{"formula": "(11-20) GeLa3S2 surface", "sg": "P-3m1", "case": "6.4 Å film", "xc": "HSE06", "density of states N(E) averaged over approximately E_F ± 0.2 eV [states/eV per atom]": 0.503}
{"formula": "DyMgCu4", "sg": "F-43m", "xc": "r2SCAN", "modulus of elasticity in shear [GPa]": 50, "E [GPa]": 129}